Calculated properties

compound, space group, case, method, remark, result
monoclinic DyMoO4Cl, C2/m, "point defect V_Cl, in the growth regime where the defect forms most readily", r2SCAN with HSE06 band edges, further charges may be stable, defect formation energy E^f for a mid-gap Fermi level -0.07 eV
rhombohedral VSiF6, R-3, -, r2SCAN+U, -, Curie point temperature 1.0 K; mean-field critical temperature 1.4 K; Curie-Weiss temperature θ_CW 1.4 K; energy span of the magnon dispersion 0.50 meV; D_sw 0.85 meV Å²; micromagnetic exchange constant 0.01 pJ/m
hexagonal GaAl2N3, P6_3mc, "(0001) biaxial strain, ε_∥ = +1%, ε_⊥ = 0", r²SCAN, -, average nearest-neighbor distance 1.910 angstrom; shortest Al–X distance (X in the first shell) 1.901 angstrom; largest Al–ligand distance in the first coordination shell 1.915 angstrom
yttrium scandium gallium garnet (Y3Sc2Ga3O12), -, -, r²SCAN, -, average self-force constant of Y 196 N/m; average self-force constant of Sc 278 N/m; average self-force constant of Ga 373 N/m; average self-force constant of O 213 N/m